DFT results

monoclinic SrYTiN3 [C2/c, #15]
functional: r2SCAN with the gap of HSE06, with independent particles
film k at 532 nm: 0.00
refractive index n of the film at 532 nm: 2.69